Calculated properties

Crystal & Space group & Method & E$_{hull}$ [meV per atom] & Crystal binding energy relative to isolated atoms [eV atom⁻¹] & ρ$_{calc}$ [g/cm^3] & E$_{form}$ (SOC) [eV atom⁻¹] \\
\hline
In$_{2}$STe$_{2}$ & I4$_{1}$md & r2SCAN+rVV10 & 126 & 3.09 & 4.32 & -0.408 \\